compound, symmetry, system, functional, adsorption energy of CO by RPBE [eV]
Ta2OsAu, P4/nmm, "(001) surface, slab: large", RPBE, -0.22